First-principles data

Task: estimate the r²SCAN+rVV10 result for 121Sb Mössbauer spectroscopy of lanthanum yttrium antimonide (La3Y2Sb3) (#193).
Answer: isomer shift against InSb (Sb) 1.39 mm/s, quadrupole coupling (Sb) 3.34 mm/s and field gradient Vzz (Sb) -7.62 ×10²¹ V/m²

Task: estimate the r2SCAN result for 121Sb Mössbauer spectroscopy of Ba1 Ca1 O6 Sb1 Y1 (#216).
Answer: isomer shift against InSb (Sb) 8.71 mm/s and quadrupole coupling (Sb) 0.00 mm/s